Crystal & Symmetry & Case & Theory & Result \\
\hline
beta-MgMoO4 & - & N replacing O (N(O)), Wyckoff site 4i, x = 0.14, y = 0, z = 0.04 & r²SCAN with HSE06 band edges & E(+/0) - E_VBM 0.91 eV; E_CBM - E(+/0) 4.29 eV; E(0/−) - E_VBM 1.98 eV; E_CBM - E(0/−) 3.22 eV \\
Sc4CuGaAl2 & R-3m & - & r2SCAN & mean Bader effective charge Q_B of Sc 1.38 e; mean Bader effective charge Q_B of Cu -1.31 e; mean Bader effective charge Q_B of Ga -1.48 e; mean Bader effective charge Q_B of Al -1.37 e \\
AgSn2Te4 & R-3m, No. 166 & - & r²SCAN+rVV10 & product of resistivity and electron mean free path along the least favourable axis 59.2 ×10⁻¹⁶ Ω m² \\
RuPdCuGe & F-43m & - & r2SCAN & Ge 4s orbital occupancy per atom 1.4; Ge 4s-band center vs. E_F (occupied states) -9.77 eV; Ge 4p orbital occupancy per atom 2.8; Ge 4p-band center vs. E_F (occupied states) -4.61 eV \\